According to r2SCAN+rVV10 with dielectric-dependent hybrid r2SCAN band edges, cubic scandium nitride (100) on top of silicon carbide (110) (F-43m) (remark: this method missed its lab check) has a conduction band offset ΔEc (positive if lower in SiC) of -0.92 eV.
At the r2SCAN+rVV10 with HSE06 band edges level, pyrite-type platinum diarsenide (110) on top of tetragonal copper indium diselenide (110) shows a conduction band offset ΔEc (positive if lower in CuInSe2) of 0.15 eV.